Simulation summary

An oxygen vacancy defect in Sn7GeO16 in Immm, #71 (Wyckoff 8l, (x, y, z) = (0, 0.19, 0.38), allowed chemical potentials minimizing the defect's ΔHf) was studied in r2SCAN with HSE06 band edges, where its defect formation energy E^f for a mid-gap Fermi level equals -0.27 eV.
Within r2SCAN with HSE06 band edges, a silver vacancy defect in AgScSe2 in P-3m1, #164 (under the most favorable growth conditions for the defect) is found to have an E_form at the VBM (q = 0) of 0.37 eV and an E_form at the VBM (q = -1) of 0.38 eV.
La2SbO in P4/nmm, #129 was studied in r2SCAN+rVV10, where its nearest-neighbour La–O distance equals 2.40 Å and its nearest-neighbour La–Sb distance equals 3.35 Å.
CsLiFe2Cl8 in C2/m, #12 was studied in r2SCAN+U+rVV10, where its valence-band separation Ev1 − Ev2 within the VBM spin channel equals 0.03 eV.
PuCl3 (plutonium(III) chloride) in P63/m, #176 was studied in GGA-PBEsol, where its maximum spin magnetic moment on a single atom equals 5.002 μ_B.
Within r²SCAN, LaRh6P4 in P-6m2 is found to have a real permittivity ε′ at 633 nm of 12 and an ε″(633 nm) of 20.
RbCuPaTe4 in P21/m was studied in r2SCAN+rVV10, where its partial DOS of Cu 3d states at EF per eV and Cu atom equals 0.040, its partial DOS of Pa 6d states at EF per eV and Pa atom equals 0.041, its partial DOS of Pa 5f states at EF per eV and Pa atom equals 0.70, its partial DOS of Te 5s states at EF per eV and Te atom equals 0.004 and its partial DOS of Te 5p states at EF per eV and Te atom equals 0.081.
ScZr2InN in P4/mmm, #123 was studied in r²SCAN, where its Zr quadrupolar coupling constant CQ (absolute value) equals 69.9 MHz, its max. NQR freq. (Zr) equals 20.4 MHz, its electric field gradient (EFG) Vzz at indium nuclei equals -1.50 ×10²¹ V/m², its quadrupole asymmetry parameter for indium equals 0.00, its In quadrupolar coupling constant CQ (absolute value) equals 28.1 MHz and its max. NQR freq. (In) equals 4.68 MHz.